With r²SCAN + SOC, we obtain for n-type carriers in B1 scandium antimonide (remark: The undoped crystal's own electrons and holes change the coefficient by 10 μV/K or more up to 10²¹ per cm³ at 300 K, up to 10²¹ at 600 K and up to 10²¹ at 900 K, and the second set's often at heavier doping and lower temperature too. Those values hang on the overlap, and on giving electrons and holes the same relaxation time. r2SCAN can close a real gap. HSE06 gives these bands no gap) a Seebeck coefficient at 300 K (doping 1e+18 per cm³) of -5 μV/K, a Seebeck coefficient at 300 K (doping 1e+19 per cm³) of -5 μV/K, a Seebeck coefficient at 300 K (doping 1e+20 per cm³) of -5 μV/K and a Seebeck coefficient at 300 K (doping 1e+21 per cm³) of -7 μV/K.